First-principles data

At the r2SCAN meta-GGA level, the interface between amorphous Ta<sub>0.7</sub>La<sub>0.3</sub>O<sub>2.2</sub> and 4H-SiC (remark: a learned potential made the glass) shows an insulator density of 7.265 g/cm³ and an insulator's optical permittivity of 4.108.
According to r2SCAN meta-GGA, amorphous Ta0.9Al0.1O2.4 on monolayer WSe2 (remark: a learned potential made the glass; this method failed its lab check) has an insulator density of 6.533 g/cm³ and an insulator's optical permittivity of 3.785.
According to r2SCAN meta-GGA, amorphous B2O3 on monolayer WSe2 (remark: a learned potential made the glass; this method failed its lab check) has an insulator density of 1.553 g/cm³ and an insulator's optical permittivity of 1.930.
According to r2SCAN meta-GGA, the interface between amorphous La<sub>0.8</sub>Y<sub>0.2</sub>O<sub>1.29</sub>N<sub>0.14</sub> and gallium nitride (remark: a learned potential made the glass) has an insulator density of 5.742 g/cm³ and an insulator's optical permittivity of 4.535.